Computed values

| formula | symmetry | system | theory | remark | result |
|---|---|---|---|---|---|
| Sr10O(PO4)6 | P3 | - | DFT (r2SCAN) | - | maximum electronic contribution to the Pockels coefficient 0.70 pm/V |
| Ba2In(OH)7 | C2/c | - | DFT (r2SCAN) | - | magnitude of the In quadrupole coupling constant 164 MHz; highest pure quadrupole resonance frequency of indium 26.2 MHz |
| MgGeTe2 | R-3m | tellurium on the germanium site (TeGe) | r2SCAN+rVV10 with HSE06 band edges | further charges may be stable | ZPL (e⁻ capture at q = +1) 0.46 eV; lattice relaxation energy for electron capture by the +1 charge state 0.18 eV; average phonon energy for electron capture in charge state +1 12 meV; Huang–Rhys factor S (lower bound, electron capture, q = +1) 14.9; classical ΔEb for nonradiative electron capture at charge +1 0.10 eV; peak emission energy Eem for electron capture at charge +1 (if radiative) 0.28 eV |
| TiMoSi | Pnma | - | DFT (r2SCAN) | - | reflectance at 450 nm 50 %; reflectance at 550 nm 55 %; reflectance at 633 nm 56 %; reflectance at 650 nm 55 % |
| AuBi2Se | R-3m | - | r2SCAN+rVV10 | - | reflectance at 450 nm 77 %; reflectance at 550 nm 77 %; reflectance at 633 nm 70 %; reflectance at 650 nm 68 % |
| NaSO2Br | P2_1/m | (010)-oriented surface, thickness t = 5.5 Å | DFT (r2SCAN) | - | surface energy per unit area 0.11 J/m2 |
| Sc5ZrRu4 | P4/mmm | - | DFT (r2SCAN) | - | reflectance at 450 nm 41 %; reflectance at 550 nm 45 %; reflectance at 633 nm 42 %; reflectance at 650 nm 42 % |
| Mg2ZnO3 | Immm | - | hybrid DFT (HSE06) | - | calculated lowest direct band-gap energy E_dir 5.322 eV |
| Sc3PtAl3Ge2 | P-62m | - | DFT (r2SCAN) | - | V/N 17.5 A^3/atom |
| Na2TiO2S | C2/c | - | DFT (r2SCAN) | - | electric field gradient Vzz at Ti 6.12 ×10²¹ V/m²; EFG asymmetry (Ti) 0.29; magnitude of the Ti quadrupole coupling constant 36.6 MHz; highest pure quadrupole resonance frequency of titanium 7.77 MHz; electric field gradient Vzz at O 0.84 ×10²¹ V/m²; EFG asymmetry (O) 0.88 |
| BeCdSi2P4 | I-4 | - | DFT (r2SCAN) | - | density ρ 3.31 g/cm3; formation energy with respect to competing phases 48 meV atom⁻¹; cohesive energy 3.79 eV per atom |
| LaPd2SnBi | P4/nmm | - | DFT (r2SCAN) | - | number of electrons in occupied 5s states per Sn atom 1.4; occupied Sn 5s band center relative to the Fermi level -7.80 eV; number of electrons in occupied 5p states per Sn atom 2.7; occupied Sn 5p band center relative to the Fermi level -3.11 eV; number of electrons in occupied 6s states per Bi atom 1.6; occupied Bi 6s band center relative to the Fermi level -11.53 eV |
| MgTa4Se8 | C2/m | - | DFT (r2SCAN) | - | E_form -0.98 eV per atom |
| 15R-zinc sulfide | R3m | zinc on the sulfur site (ZnS), crystallographic site 3a located at 0, 0, 0.32 | r2SCAN with HSE06 band edges | further charges may be stable | (+/2+) thermodynamic transition level above the valence band edge 1.68 eV; (+/2+) thermodynamic transition level below the conduction band edge 1.74 eV; (0/+) thermodynamic transition level above the valence band edge 1.92 eV; (0/+) thermodynamic transition level below the conduction band edge 1.50 eV; (-/0) thermodynamic transition level above the valence band edge 2.77 eV; (-/0) thermodynamic transition level below the conduction band edge 0.66 eV |
| AgIn5Se4S4 | P-42m | electrons as charge carriers | r2SCAN+SOC | The undoped crystal's own electrons and holes change the coefficient by 10 μV/K or more up to 10¹⁸ per cm³ at 900 K, and the second set's often at heavier doping and lower temperature too. Those values hang on the gap, and on giving electrons and holes the same relaxation time. r2SCAN usually makes a gap too narrow. HSE06 gives these bands a gap of 1.21 eV | peak thermoelectric power factor per relaxation time at 300 K 1.6 ×10¹⁰ W/(m K² s); peak thermoelectric power factor per relaxation time at 600 K 4.3 ×10¹⁰ W/(m K² s); peak thermoelectric power factor per relaxation time at 900 K 7.8 ×10¹⁰ W/(m K² s) |
| PbTe | P63/mmc | electrons | r2SCAN+SOC | The undoped crystal's own electrons and holes change the coefficient by 10 μV/K or more up to 10¹⁹ per cm³ at 300 K, up to 10²⁰ at 600 K and up to 10²⁰ at 900 K, and the second set's often at heavier doping and lower temperature too. Those values, of which some even have their sign reversed, hang on the overlap, and on giving electrons and holes the same relaxation time. r2SCAN can close a real gap. HSE06 gives these bands no gap | 300 K Seebeck coefficient when doped to 1e+20 carriers per cubic centimeter -37 μV/K; 300 K Seebeck coefficient when doped to 1e+21 carriers per cubic centimeter -21 μV/K |
| HfZrCGe | P-6m2 | neutral carbon vacancy (VC), 32-atom supercell, elemental reference states | DFT (PBEsol) | - | ΔEf 3.20 eV |
| CaCr3O(PO4)3 | P2_1/m | - | r2SCAN+U | - | electric field gradient Vzz at Ca 1.53 ×10²¹ V/m²; EFG asymmetry (Ca) 0.98; magnitude of the Ca quadrupole coupling constant 1.51 MHz; highest pure quadrupole resonance frequency of calcium 0.290 MHz |
| indium monosulfide (InS) | R3m | - | r2SCAN+rVV10 | - | maximum phonon frequency 324 1/cm; highest LO phonon frequency at Γ 316 1/cm; average phonon frequency 183 1/cm; Debye temperature ΘD based on the mean phonon frequency ⟨ω⟩ 351 K; largest phonon band gap 91 1/cm; zero-point vibrational energy (ZPVE) 34.0 meV atom⁻¹ |
| MgCd2ZnSe4 | I-4 | substitutional lithium on the cadmium site (LiCd), growth environment most conducive to this defect, lattice site 2c (0, 0.5, 0.25) | r2SCAN+rVV10 with HSE06 band edges | further charges may be stable | ΔEf(q = +1) with the Fermi energy at the VBM 1.39 eV; ΔEf(q = 0) with the Fermi energy at the VBM 1.04 eV; ΔEf(q = -1) with the Fermi energy at the VBM 1.42 eV |
| RbYbZrF7 | Cmcm | - | DFT (r2SCAN) | - | density of states effective mass for electrons 10 m_0; electron effective density of states (Nc) at 300 K 8.1e+20 per cm³; energy difference between the first and second conduction bands 0.00 eV; VB1–VB2 splitting 0.00 eV |
| In2GaPAs2 | I-4m2 | - | MACE-MPA-0 (machine-learned potential) | without LO-TO splitting | ω_max(Γ) 305 1/cm |
| CeAl(BO3)2 | R-3 | - | r2SCAN+U | - | electron effective mass in the ab plane 7.7 m_0; me*[001] 5.4 m_0 |
| FeMo3S4 | P-1 | at 300 kelvin | DFT (r2SCAN) | - | median mean free path of heat carriers 18 nm; median vg of heat-carrying phonons 3.0 km s⁻¹; median relaxation time τ of the heat carriers 6.0 ps |